CuBeGaSe3 [Cm, no. 8] / DFT (r2SCAN) / highest infrared-active longitudinal optical mode frequency: 532 cm⁻¹
ScGaO3 [P6_3cm, no. 185] / DFT (r2SCAN) / highest infrared-active longitudinal optical mode frequency: 734 cm⁻¹
GePO3F [P2_1/c, no. 14] / r2SCAN and r2SCAN+rVV10 / highest infrared-active longitudinal optical mode frequency: 1217 cm⁻¹
BaLa2Cr2O7 [I4/mmm, no. 139] / r2SCAN+U and HSE06 / highest infrared-active longitudinal optical mode frequency: 693 cm⁻¹